Simulation summary

r2SCAN+rVV10 gives the ruthenium(0001)/B-type pentoxide-structured niobium pentoxide (100) interface an interfacial spacing d of 1.53 angstrom. r2SCAN+rVV10 predicts that Pt(111) on BeAl2O4(101) (olivine structure) has an interfacial spacing d of 1.64 angstrom. r2SCAN+rVV10 gives the copper(111)/ilmenite-structured zinc metatitanate (0001) interface an interfacial spacing d of 2.04 angstrom. r2SCAN+rVV10 predicts that the titanium(0001)/antifluorite-structured lithium oxide (110) interface has an interfacial spacing d of 2.30 angstrom.